r²SCAN predicts that MnPd$_6$Ga$_5$ [#65] has a hull distance of 65 meV/atom, a cohesive energy of the solid of 4.07 eV per atom, a density of states at the Fermi level of 0.34 per eV per atom, a γ$_{band}$ of 9.7 mJ/(mol K²) and a mass density of 9.90 g/cm³.